First-principles data

HSE06 predicts that C21H15ClO2S (space group P-1) has a calculated electronic band gap of 3.24 eV. LDA gives AgScTe2 (space group I-42d) a calculated electronic band gap of 1.32 eV. HSE06 predicts that pentalithium gallate (space group Pmmn, #59) has a calculated electronic band gap of 5.77 eV. r2SCAN gives LaY2Mg (space group Immm, #71) a calculated electronic band gap of 0.00 eV.